Computed values

compound	space group	method	result
CsAuUTe3	Cmcm	r2SCAN+rVV10	distance between the nearest gold and tellurium atoms 2.73 Å; distance between the nearest uranium and tellurium atoms 3.05 Å; distance between the nearest cesium and tellurium atoms 3.81 Å
monoclinic AgBa2O	P21/c	r2SCAN+rVV10	distance between the nearest barium and oxygen atoms 2.45 Å; NN Ag–Ag separation 2.88 Å
Ag	Im-3m	DFT-r2SCAN	NN Ag–Ag separation 2.83 Å
monoclinic Rh3Ni2O8	C2/m	r2SCAN+U	distance between the nearest rhodium and oxygen atoms 1.94 Å; distance between the nearest nickel and oxygen atoms 1.96 Å
Sc6RhPd5	Cmmm	DFT-r2SCAN	distance between the nearest scandium and rhodium atoms 2.81 Å; distance between the nearest scandium and palladium atoms 2.83 Å
hexagonal Pb4Pu5	P63/mcm	DFT-r2SCAN	distance between the nearest plutonium and lead atoms 3.22 Å; NN Pu–Pu separation 3.30 Å
monoclinic NiTa2Te7	C2/m	r2SCAN+rVV10	distance between the nearest nickel and tellurium atoms 2.59 Å; distance between the nearest tantalum and tellurium atoms 2.67 Å
Ag4B9Se9	P-1	DFT-r2SCAN	NN B–B separation 1.76 Å; distance between the nearest boron and selenium atoms 1.93 Å; distance between the nearest silver and boron atoms 2.40 Å; distance between the nearest silver and selenium atoms 2.58 Å